DFT-PBEsol gives Ca$_2$SrBa$_3$F$_6$ in C2/m a transverse speed of sound in a polycrystal of 2.162 km/s and an elastic Debye temperature of 242.6 K.

DFT-PBEsol gives ordered Ta$_{0.5}$Nb$_{0.5}$Mo in Cmm2 a transverse speed of sound in a polycrystal of 2.704 km/s and an elastic Debye temperature of 355.9 K.

DFT-PBEsol gives Na4H2O2BrCl in Pm a transverse speed of sound in a polycrystal of 2.032 km/s and an elastic Debye temperature of 270.3 K.

DFT-PBEsol gives Ru$_4$Fe$_2$Ti$_3$Si$_3$ in Imm2 a transverse speed of sound in a polycrystal of 4.127 km/s and an elastic Debye temperature of 589.1 K.

SevenNet-0 (machine-learned potential) predicts that SrAg2SnS3Se in P21 has a transverse speed of sound in a polycrystal of 1.412 km/s and an elastic Debye temperature of 160.5 K.

DFT (r2SCAN) predicts that AlCr$_2$HfC$_2$ in P6$_3$/mmc has a transverse speed of sound in a polycrystal of 3.809 km/s and an elastic Debye temperature of 542.9 K.

hybrid DFT (HSE06) gives TiMnSb$_2$ in P-3m1 a transverse speed of sound in a polycrystal of 2.552 km/s and an elastic Debye temperature of 299.8 K.

DFT-PBEsol predicts that Hg$_3$NCl$_3$ in Pm has a transverse speed of sound in a polycrystal of 0.917 km/s and an elastic Debye temperature of 106.8 K.

hybrid DFT (HSE06) gives FeRh3Al2 in P4/mmm a transverse speed of sound in a polycrystal of 3.343 km/s and an elastic Debye temperature of 470.0 K.

PET-OMAD-S (machine-learned potential) predicts that Ca$_3$La$_6$BC$_2$Sn$_3$ in C2/m has a transverse speed of sound in a polycrystal of 2.147 km/s and an elastic Debye temperature of 238.1 K.

DFT (r2SCAN) gives InGaAl5N7 in R3m a transverse speed of sound in a polycrystal of 4.983 km/s and an elastic Debye temperature of 736.3 K.

DFT-PBEsol predicts that ordered AlP$_{0.25}$As$_{0.75}$ in R3m has a transverse speed of sound in a polycrystal of 3.476 km/s and an elastic Debye temperature of 409.3 K.

PET-OMat-S+D3(BJ) (machine-learned potential) gives AlBeN₂PSi in Cc a transverse speed of sound in a polycrystal of 5.783 km/s and an elastic Debye temperature of 852.5 K.

DFT-PBEsol predicts that ordered Cs$_{0.5}$Rb$_{0.5}$PbCl$_3$ in Pmn2$_1$ has a transverse speed of sound in a polycrystal of 1.335 km/s and an elastic Debye temperature of 140.6 K.

PET-OMat-S (machine-learned potential) predicts that Sc$_3$K$_3$TeSe$_5$ in Cm has a transverse speed of sound in a polycrystal of 2.458 km/s and an elastic Debye temperature of 268.2 K.

DFT-PBEsol predicts that Mg$_6$SSe$_5$ in C2/m has a transverse speed of sound in a polycrystal of 3.375 km/s and an elastic Debye temperature of 411.3 K.

PET-OMat-S (machine-learned potential) predicts that Ti3Zn2CuGa6 in C2/m has a transverse speed of sound in a polycrystal of 2.957 km/s and an elastic Debye temperature of 395.5 K.

DFT-PBEsol gives Co4NiAu in P4/mmm a transverse speed of sound in a polycrystal of 2.791 km/s and an elastic Debye temperature of 410.4 K.

DFT-PBEsol gives InZnAgTe$_2$Se in P1 a transverse speed of sound in a polycrystal of 1.700 km/s and an elastic Debye temperature of 184.6 K.

DFT (r2SCAN) predicts that BeHg2ZnSeTe3 in Pm has a transverse speed of sound in a polycrystal of 1.736 km/s and an elastic Debye temperature of 189.2 K.

hybrid DFT (HSE06) predicts that TlNaO in Pmmn (remark: doubtful: it relaxed to a cell whose proportions differ from the given one's by over 8%) has a transverse speed of sound in a polycrystal of 1.395 km/s and an elastic Debye temperature of 166.8 K.

MACE-MPA-0 (machine-learned potential) predicts that Mn2Co3RuSn2 in Fmmm has a transverse speed of sound in a polycrystal of 2.937 km/s and an elastic Debye temperature of 405.1 K.

DFT-PBEsol predicts that Cd2HgSeTe2 in C2 has a transverse speed of sound in a polycrystal of 1.498 km/s and an elastic Debye temperature of 163.8 K.

MACE-MPA-0 (machine-learned potential) predicts that SnTaSbO6 in C2 has a transverse speed of sound in a polycrystal of 2.958 km/s and an elastic Debye temperature of 409.5 K.

EAM (force field) predicts that Al$_{10}$Cu$_2$Pt$_3$Ag in Amm2 has a transverse speed of sound in a polycrystal of 2.495 km/s and an elastic Debye temperature of 335.7 K.

HISS predicts that Ca4TaNbN6 in C2 has a transverse speed of sound in a polycrystal of 3.583 km/s and an elastic Debye temperature of 481.3 K.

DFT-PBEsol predicts that ordered Ga$_{0.5}$Al$_{0.5}$S in Pnma has a transverse speed of sound in a polycrystal of 2.706 km/s and an elastic Debye temperature of 326.0 K.